Within optB88-vdW, MgZnS2 [Cm] is found to have a unit cell volume of 344.6 Å³, a number of formula units Z of 4 and a volume per atom of 21.53 Å³.

theta-CuGa2 [P4/mmm] was studied in CHGNet 0.3.0 (machine-learned potential), where its unit cell volume equals 48.84 Å³ and its number of formula units Z equals 1.

BaLaZn4 [P6/mmm] was studied in HSE06 hybrid DFT, where its unit cell volume equals 157.9 Å³ and its number of atoms in the cell equals 6.

2H-MoSe2 was studied in revPBE (remark: it relaxed far from the starting structure), where its unit cell volume equals 185.6 Å³ and its number of atoms in the cell equals 6.

Within DFT (PBEsol), orthorhombic SrAu2GeTe4 [I222, #23] is found to have a unit cell volume (16 atoms) of 478.4 Å³.

Within DFT (PBEsol), orthorhombic TaVW2 [Imm2, #44] is found to have a unit cell volume of 123.5 Å³ and a number of atoms in the cell of 8.

tetragonal AgAuI2 [I4/mcm, #140] was studied in r2SCAN meta-GGA, where its unit cell volume (16 atoms) equals 450.6 Å³.

Within HSEsol, triclinic Ti4V7MoO28 [P1, #1] is found to have a unit cell volume of 622.4 Å³ and a number of atoms in the cell of 40.

cubic ScCo3B [Pm-3m, #221] was studied in rSCAN, where its unit cell volume equals 56.25 Å³ and its number of formula units Z equals 1.

cubic SrAuP [P213, #198] was studied in DFT (PBEsol), where its unit cell volume equals 280.2 Å³ and its number of atoms in the cell equals 12.

Within r2SCAN meta-GGA, triclinic Al3BO6 [P-1, #2] is found to have a unit cell volume (20 atoms) of 164.0 Å³.

Within PET-OMat-S (machine-learned potential), B2 NiMn [Pm-3m] is found to have a unit cell volume (2 atoms) of 24.71 Å³ and a volume per atom of 12.35 Å³.

Within r2SCAN+U, rhombohedral K2FeIO6 [R-3m, #166] is found to have a unit cell volume (hexagonal axes) of 1157 Å³ and a number of formula units Z of 9.

Within DFT (PBEsol), orthorhombic CsKZnSn [Ama2, #40] is found to have a unit cell volume (Z = 4) of 614.5 Å³.

hexagonal Ni3PdP2 [P-62m, #189] was studied in r2SCAN meta-GGA, where its unit cell volume equals 210.1 Å³, its number of atoms in the cell equals 18 and its volume per atom equals 11.67 Å³.

Ba2Bi2S5 [C2/m] was studied in DFT (PBEsol), where its unit cell volume (Z = 2) equals 528.5 Å³.

orthorhombic KMn4AsS3 [Amm2, #38] was studied in r2SCAN meta-GGA, where its unit cell volume equals 456.5 Å³ and its number of atoms in the cell equals 18.

Within PET-OMAD-S (machine-learned potential), triclinic Cd2Be4Se5S [P1, #1] is found to have a unit cell volume of 233.5 Å³ and a number of formula units Z of 1.

tetragonal GaSnBi [I4mm, #107] was studied in r2SCAN+SOC, where its unit cell volume equals 156.9 Å³ and its number of formula units Z equals 2.

cubic perovskite SrFeO3 [Pm-3m] was studied in BEEF-vdW, where its unit cell volume (5 atoms) equals 57.99 Å³.

Within r2SCAN+D4, trigonal Nb3I8 [P3m1, #156] is found to have a unit cell volume (Z = 1) of 368.6 Å³.

Within revTPSS, CsCl-type CaHg is found to have a unit cell volume (2 atoms) of 52.58 Å³.

Within r2SCAN meta-GGA, Nb3Fe3C [Fd-3m] is found to have a unit cell volume (112 atoms) of 1521 Å³.

zinc blende Si0.5Ge0.5 [F-43m, #216] was studied in r2SCAN meta-GGA, where its unit cell volume equals 171.3 Å³ and its number of atoms in the cell equals 8.

Within r2SCAN meta-GGA, hexagonal Hf2Mn3Ge [P63/mmc, #194] is found to have a unit cell volume (Z = 2) of 193.1 Å³.

Within GFN1-xTB (tight binding), monoclinic Sn2GeSi5 [Pm, #6] is found to have a unit cell volume of 195.7 Å³, a number of formula units Z of 1 and a volume per atom of 24.47 Å³.

Within optPBE-vdW, Y3MnAl3Ga2 [P-62m] is found to have a unit cell volume (Z = 1) of 182.0 Å³.

Within DFT (PBEsol), monoclinic Be2HgZn3S6 [C2, #5] is found to have a unit cell volume of 436.4 Å³, a number of formula units Z of 2 and a volume per atom of 18.18 Å³.

Within r2SCAN+rVV10, orthorhombic ScCo2In [Cmmm, #65] is found to have a unit cell volume (Z = 2) of 115.5 Å³.

trigonal WMoSe4 [P-3m1, #164] was studied in vdW-DF2, where its unit cell volume equals 281.5 Å³ and its number of formula units Z equals 2.

tetragonal TaMo2 [P4/mmm, #123] was studied in MS2, where its unit cell volume (6 atoms) equals 96.87 Å³.

Within HSE06 hybrid DFT, IrZn7 [Fm-3m] is found to have a unit cell volume (Z = 4) of 455.5 Å³.